Within DFT-r2SCAN, Na₄Ga₃N₃ in P3m1, #156 is found to have a site magnetic moment (max.) of 0.10 Bohr magnetons, a volume magnetization μ0M of 0.02 T and a magnitude of the spin polarization at the Fermi level of 6 %.